DFT results

Ta1 W2 in Cmmm by r²SCAN -> cell volume V (12 atoms) 197.6 Å³, volume per atom 16.47 Å³
Ni2AuBi in Fm-3m by PET-MAD-S 1.6 (machine-learned potential) -> unit cell volume (16 atoms) 252.3 Å³
Bi4 In1 Se7 in C2/m by r²SCAN+rVV10 -> unit cell volume (Z = 2) 676.3 Å³
Lu4Ni13C4 in Cmmm by GGA-PBE -> cell volume V (42 atoms) 526.7 Å³
RuO2 in P42/mnm by r²SCAN+D3 -> conventional cell volume (6 atoms) 62.52 Å³
Cd2 F9 K3 Mg1 in P-3m1 by PET-MAD-S 1.6 (machine-learned potential) -> cell volume (Z = 1) 228.0 Å³, volume per atom 15.20 Å³
Mn1 P1 Pd1 in P-62m by HSE06 (remark: not the ground state) -> cell volume 134.0 Å³, number of formula units Z 3
Al4 In4 S1 Se7 in Pm by r²SCAN+rVV10 -> volume of the conventional unit cell 425.5 Å³, number of formula units Z 1